Y<sub>3</sub>NiIr<sub>2</sub>In<sub>3</sub> in P-62m, dilute Cu dopant
functional: r2SCAN
remark: it replaces Ir; with a chemical potential of -1.14 eV for the replaced atom
impurity solution energy relative to its pure element: -0.28 eV

orthorhombic iron tetraboride, dilute Cr dopant
functional: r2SCAN
remark: it replaces Fe; with a chemical potential of -0.53 eV for the replaced atom
impurity solution energy relative to its pure element: -1.46 eV

Zr3Al3C5 in P63/mmc, dilute S solute
functional: r2SCAN
remark: it replaces C; with a chemical potential of -0.48 eV for the replaced atom
impurity solution energy relative to its pure element: -1.13 eV

Ca<sub>2</sub>Pd<sub>5</sub>Cu<sub>2</sub>In in P4/mbm, dilute Sn dopant
functional: r2SCAN
remark: it replaces In; with a chemical potential of -0.93 eV for the replaced atom
impurity solution energy relative to its pure element: -1.03 eV

ZrBe<sub>2</sub> in P6/mmm, dilute Mn dopant
functional: r2SCAN
remark: it replaces Be; Another defect let the crystal relax to a form that is 5 meV per atom lower, so the crystal may be unstable, though in a metal so small a gain may come from the sampling of k-points; with a chemical potential of -0.31 eV for the replaced atom
impurity solution energy relative to its pure element: 0.52 eV

antiperovskite Sc3InN in Pm-3m, dilute Si solute
functional: r2SCAN
remark: it replaces In; with a chemical potential of -1.95 eV for the replaced atom
impurity solution energy relative to its pure element: -1.74 eV

Cu2Sb-type manganese aluminum germanide in P4/nmm, dilute Cr dopant
functional: r2SCAN
remark: it replaces Mn; with a chemical potential of -0.49 eV for the replaced atom
impurity solution energy relative to its pure element: -0.33 eV